Computed values

formula, space group, method, remark, HSE06 gap's slope with pressure [meV per GPa], slope of the HSE06 band gap with the logarithm of the volume [eV]
NdTa2O6F, Imma, "HSE06, on r²SCAN's cells", 4f levels left out, 17.9, -2.69